compound  space group  system  theory  V_RPBE [Å³/atom]  ΔEf (RPBE) [eV atom⁻¹]
Co5Ni3Al18  Cm  compare: mixture  RPBE  14.25  -0.459